Computed values

Cd$_{2}$SeCl$_{2}$ (I$\bar{4}$m2, #119) by r2SCAN+rVV10 => net magnetic moment μ 0.00 Bohr magnetons per atom
NaFe$_{2}$As$_{2}$ (I4/mmm, #139) by r²SCAN => net magnetic moment μ 0.00 Bohr magnetons per atom
Cs2HgGeO4 (C2) by r2SCAN+rVV10 => net magnetic moment μ 0.00 Bohr magnetons per atom
Li$_{3}$H$_{2}$F (Cmcm, #63) by r²SCAN => net magnetic moment μ 0.00 Bohr magnetons per atom
Zr$_{3}$Tc$_{3}$Si$_{2}$B (P$\bar{6}$2m, #189) by r²SCAN => net magnetic moment μ 0.00 Bohr magnetons per atom
Ba$_{2}$YAlO$_{5}$ (P2$_{1}$/m, #11) by r²SCAN => net magnetic moment μ 0.00 Bohr magnetons per atom
NaCdCl$_{3}$ (R$\bar{3}$m, #166) by vdW-DF3-opt2 => net magnetic moment μ 0.00 Bohr magnetons per atom
LiBO$_{2}$ (I$\bar{4}$2d, #122) by r2SCANh => net magnetic moment μ 0.00 Bohr magnetons per atom
ordered BiI$_{2.5}$Cl$_{0.5}$ (Cm, #8) by r2SCAN+rVV10 => net magnetic moment μ 0.00 Bohr magnetons per atom
GaVO4 (Imma) by r²SCAN => net magnetic moment μ 0.00 Bohr magnetons per atom
CaPbO$_{3}$ (Cmcm, #63) by r²SCAN => net magnetic moment μ 0.00 Bohr magnetons per atom
Ba$_{2}$Ca$_{2}$Hg (I4/mmm, #139) by r²SCAN => net magnetic moment μ 0.00 Bohr magnetons per atom
Na$_{2}$In$_{2}$SnS$_{6}$ (I$\bar{4}$2d, #122) by r2SCAN+rVV10 => net magnetic moment μ 0.00 Bohr magnetons per atom
B2 YZn by r²SCAN => net magnetic moment μ 0.00 Bohr magnetons per atom
TiOsP (Pnma, #62) by r²SCAN => net magnetic moment μ 0.00 Bohr magnetons per atom
Gd$_{2}$(CN$_{2}$)$_{3}$ (C2/m, #12) by r2SCAN+rVV10 => net magnetic moment μ 0.00 Bohr magnetons per atom
Mn$_{2}$O$_{3}$ (Pca2$_{1}$, #29) by r2SCAN+U => net magnetic moment μ 0.00 Bohr magnetons per atom
Ag$_{2}$GaSe$_{2}$Br (I$\bar{4}$m2, #119) by HSE06 => net magnetic moment μ 0.00 Bohr magnetons per atom
PdP$_{2}$Br$_{2}$ (P2$_{1}$/c, #14) by r²SCAN => net magnetic moment μ 0.00 Bohr magnetons per atom
CaCe2PbN (P4/mmm) by r²SCAN => net magnetic moment μ 0.50 Bohr magnetons per atom
CrOsCu (P$\bar{3}$m1, #164) by GGA-PBE => net magnetic moment μ 0.00 Bohr magnetons per atom
NaMgN (P$\bar{6}$m2, #187) by r2SCAN+rVV10 => net magnetic moment μ 0.00 Bohr magnetons per atom
MnBrCl (C2/m) by r2SCAN+rVV10 => net magnetic moment μ 0.00 Bohr magnetons per atom
LiPaO$_{3}$ (R$\bar{3}$, #148) by r²SCAN => net magnetic moment μ 0.00 Bohr magnetons per atom
TaWTi$_{2}$ (F$\bar{4}$3m, #216) by r²SCAN (remark: doubtful) => net magnetic moment μ 0.50 Bohr magnetons per atom
CoTiAs$_{2}$O$_{6}$ (I$\bar{4}$2d, #122) by HSE06 => net magnetic moment μ 0.00 Bohr magnetons per atom
TbAg₂Si₂ (I4/mmm) by r²SCAN (remark: 4f moments left out) => net magnetic moment μ 0.00 Bohr magnetons per atom
LaAcCl$_{6}$ (P$\bar{1}$, #2) by r2SCAN+rVV10 => net magnetic moment μ 0.00 Bohr magnetons per atom
thortveitite-type In2Ge2O7 (C2/m) by r2SCAN+rVV10 => net magnetic moment μ 0.00 Bohr magnetons per atom
CrNbO4 (I41md) by GGA-PBE => net magnetic moment μ 0.00 Bohr magnetons per atom
KFeO3 (Pm-3m) by r²SCAN => net magnetic moment μ 0.87 Bohr magnetons per atom
Tl$_{2}$PdBrF$_{3}$ (Amm2, #38) by r²SCAN => net magnetic moment μ 0.00 Bohr magnetons per atom